DFT results

monoclinic Ca2Co2As2N (C2/m, No. 12)
functional: DFT-r2SCAN
D(EF): 0.38 per eV per atom

orthorhombic SrNi2Si (Pmmn, No. 59)
functional: DFT-r2SCAN
D(EF): 0.33 per eV per atom